Computed values

## tetragonal BaLaNb₂O₆ (#123), start: r²SCAN
G0W0 from r2SCAN results
quasiparticle renormalization factor Z at E_F from G₀W₀ on top of r²SCAN: 0.611
quasiparticle band narrowing at the Fermi energy (G₀W₀ on top of r²SCAN): -62 %
occupied quasiparticle bandwidth from one-shot GW on r2SCAN: 1.65 eV